Computed values

crystal & symmetry & system & theory & volume per atom [Å^3/atom] \\
\hline
Sr6SiGeO2 & Imm2, No. 44 & under 2 GPa & DFT (PBEsol) & 24.2 \\